DFT results

BaSr₂Tl₃S₃Cl₃ (Cm) was studied in optPBE-vdW, where its volume equals 33 Å³/atom.

C₆H₂B₂Cl₂Se₄ (P1̄) (-2% biaxial strain in the (001) plane) was studied in rVV10, where its volume equals 18 Å³/atom.

Within r2SCAN meta-GGA, MgHf₂N₃ (P3̄m1) is found to have a volume of 11 Å³/atom.

Within rev-vdW-DF2, SrBi2S4 (R-3m) (R-3m order with 40% unlike pairs) is found to have a volume of 26 Å³/atom.